Simulation summary

Al2Ru3La5 (I2_13) | DFT (r2SCAN) | modulus of rigidity: 23.6 GPa | elastic modulus: 63.8 GPa | ν: 0.35 | calculated density: 7.09 g/cm³ | incompressibility K: 72.3 GPa | Ranganathan–Ostoja-Starzewski anisotropy index: 0.39
SnNiO3 (R-3) | r2SCAN+U | modulus of rigidity: 83 GPa | elastic modulus: 216 GPa